DFT results

[PBEsol] TiRuIrSn in No. 119: ΔHf = -0.56 eV atom⁻¹
[PBEsol] AlInBi4Se8 in P2/m, +1% uniaxial strain along [100] (remark: doubtful: it relaxed to a cell whose proportions differ from the given one's by over 8%): V/N = 26.0 Å3/atom
[r2SCAN] LaZn4 in No. 63: 5d-projected electron count per La site in the occupied bands = 2.9, DOS-weighted average of E − EF over occupied La 5d states = -1.83 eV, 4f-projected electron count per La site in the occupied bands = 0.2, DOS-weighted average of E − EF over occupied La 4f states = -1.35 eV, 3d-projected electron count per Zn site in the occupied bands = 10, DOS-weighted average of E − EF over occupied Zn 3d states = -7.26 eV
[r2SCAN] Sr3CaIrO6 in No. 167: Ca NQCC (absolute value) = 5.69 MHz, highest zero-field quadrupole resonance frequency of the Ca nuclei = 1.22 MHz, Vzz at the O nucleus = 9.34 ×10²¹ V/m², electric field gradient asymmetry η at the oxygen nucleus = 0.10, O NQCC (absolute value) = 5.78 MHz, highest zero-field quadrupole resonance frequency of the O nuclei = 1.73 MHz
[r2SCAN] LaNiAuGa2 in No. 129: interband contribution to ε2 at 0.5 eV = 93, interband contribution to ε2 at 0.75 eV = 48, interband contribution to ε2 at 1 eV = 34, interband contribution to ε2 at 1.25 eV = 24, interband contribution to ε2 at 1.5 eV = 19, interband contribution to ε2 at 2 eV = 16
[r2SCAN] cubic Y2O3 in Ia-3, Si on Y's site next to a vacancy of Y: metastable (-1/-2) double acceptor level above the valence band = 0.84 eV, metastable (-2/-3) triple acceptor level above the valence band = 4.75 eV
[r2SCAN] GaW4S8 in F-43m: interband contribution to ε2 at 3 eV = 11, interband contribution to ε2 at 5 eV = 11
[r2SCAN with HSE06 band edges] ZrAuIn in F-43m, C on In's site: ZPL (e⁻ capture at q = +1) = 0.35 eV, relaxation energy for electron capture in charge state +1 = 0.08 eV, vertical emission energy for radiative electron capture by the +1 state = 0.27 eV, FWHM at room temperature of the luminescence from electron capture by a centre of charge +1 = 0.15 eV
[r2SCAN+rVV10] MgSn3Se4 in R-3m: Mg c-axis RMS displacement at 298 K = 0.125 angstrom, root-mean-square displacement of magnesium perpendicular to the c axis at 298 K = 0.120 angstrom, Sn c-axis RMS displacement at 298 K = 0.130 angstrom, root-mean-square displacement of tin perpendicular to the c axis at 298 K = 0.122 angstrom, Se c-axis RMS displacement at 298 K = 0.113 angstrom, root-mean-square displacement of selenium perpendicular to the c axis at 298 K = 0.103 angstrom
[r2SCAN+rVV10] CdGaSbS in R3m: volumetric mass density = 5.21 g/cc, decomposition energy ΔEd (compound minus competing phases) = 14 meV/atom, cohesive energy (E_coh) = 3.04 eV atom⁻¹
[r2SCAN+U] SrMnSbO6 in P312: colour parameter L* = 39, color coordinate a* = 2, b* coordinate in CIELAB colour space = -8, chroma C* = 8
[r2SCAN] Li4Ca2MgSi2N6 in No. 12: volumetric mass density = 2.82 g/cc, decomposition energy ΔEd (compound minus competing phases) = -12 meV/atom, cohesive energy (E_coh) = 4.49 eV atom⁻¹
[r2SCAN] wurtzite ZnS: computed electronic band gap = 2.77 eV [expt.: band gap = 3.91 eV (2H, 2 K, gap at Gamma)]
[r2SCAN+rVV10 with HSE06 band edges] 2D heterostructure InOBr/SnS2: CBO (InOBr − SnS2) = 0.619 eV
[HSE06] β-Tl3VO4: computed electronic band gap = 3.57 eV
[r2SCAN+SOC] Heusler Rh2CuSn(110) surface, 8.7 Å film: N(E) within ~0.2 eV of EF = 0.685 states/eV per atom